Simulation summary

Task: estimate the r2SCAN+rVV10 shifted to the HSE06 gap result for monoclinic C7H6MnN4O2 (P2_1/c).
Answer: refractive index at 589 nm (at 33° from c) 1.89, refractive index at 589 nm (along b) 1.98 and refractive index at 589 nm (at 18° from a) 2.11

Q: What does DFT-r2SCAN give for rhombohedral Ni4Zn3 (R-3)?
A: The plasma frequency is 3.85 eV, the rms Fermi velocity is 3.11 ×10⁵ m/s, the resistivity times mean free path is 12.2 ×10⁻¹⁶ Ω m², the lowest plasma frequency is 3.38 eV, the highest plasma frequency is 4.06 eV and the resistivity times mean free path along best axis is 11.1 ×10⁻¹⁶ Ω m².

Q: What does r2SCAN with HSE06 band edges give for V_P in trigonal Mg2ZnP2 (P3m1) (at (0, 0, 0.61), Wyckoff 1a) (remark: further charges may be stable)?
A: The transition level above valence band (0/-1) is 1.32 eV and the transition level below conduction band (0/-1) is 0.33 eV.

Q: What does DFT-r2SCAN give for hexagonal SrAu2Zn3 (P6/mmm)?
A: The elastic constant (C11) is 113 GPa, the elastic constant (C12) is 49.7 GPa, the elastic constant (C13) is 67.0 GPa, the elastic constant (C33) is 157 GPa and the elastic constant (C44) is 28.5 GPa.

Task: estimate the r2SCAN+rVV10 result for a-Si–Ge–Ca–O (28.1 at.% Si, 3.4 at.% Ge, 2.7 at.% Ca and 65.8 at.% O) (remark: a learned potential made the glass; the cells have voids; this method failed its lab check; its conductivities tend to be low).
Answer: Allen-Feldman thermal conductivity (600 K) 1.02 W/(m K)

Task: estimate the DFT-r2SCAN result for tetragonal Cr2NiRh (P4/mmm).
Answer: resistivity times mean free path along worst axis 8.04 ×10⁻¹⁶ Ω m²

Task: estimate the DFT-r2SCAN result for monoclinic Ta3Se4 (C2/m).
Answer: elastic constant (C11) 169 GPa, elastic constant (C12) 53.0 GPa, elastic constant (C13) 63.0 GPa, elastic constant (C22) 165 GPa, elastic constant (C23) 67.6 GPa and elastic constant (C33) 209 GPa

Q: What does r2SCAN+rVV10 give for a film of tetragonal LiOH(001) on orthorhombic Sr3GeO(010)?
A: The shortest distance across is 1.62 Å and the interface dipole is -1.56 eV.